tetragonal Pb$_2$Sn$_2$Te$_3$S (P4/mmm, tetragonal) | DFT (r2SCAN) | cell volume: 255.1 Å³ | number of formula units Z: 1
HfTi3S8 (R-3m) | PET-OMAD-S (machine-learned potential) | cell volume (hexagonal axes, 36 atoms): 697.3 Å³